DFT results

According to r²SCAN+rVV10, tetragonal Rb2TeI6 (P4/mnc) has an E_form of -0.9 eV atom⁻¹. According to GGA-PBEsol, orthorhombic Cu-Pd-Au-In compound CuPd5Au6In4 (Fmmm) has an E_form of -0.3 eV atom⁻¹.